{"compound": "V3Be", "space_group": "Pm-3n, No. 223", "method": "PBE", "net magnetic moment [μB/formula unit]": 0.00}
{"compound": "Sr2MnFeO6", "space_group": "Fm-3m, No. 225", "method": "r2SCAN", "net moment per formula unit [μB]": 7.14}